Calculated properties

r2SCAN+rVV10 run on SrBa₃S₄ [Cmmm, orthorhombic] finished: gap slope with pressure = -36.9 meV/GPa, computed gap slope with log volume = 1.78 eV, computed least direct gap slope with log volume = 1.77 eV, hydrostatic bulk modulus = 48.2 GPa
DFT (PBEsol) run on Al₄GaIn₃Sb₈ [Pm, monoclinic], neutral oxygen interstitial (Oᵢ), pure-element reservoirs, 32-atom supercell finished: formation energy = -2.21 eV